DFT results

Zr2CuIn3 (Cm) | r2SCAN | energy above hull 81 meV/atom | cohesive energy 4.03 eV/atom | states at Fermi level 0.27 per eV per atom | unenhanced Sommerfeld coefficient 3.78 mJ/(mol K²) | density 7.97 g/cm³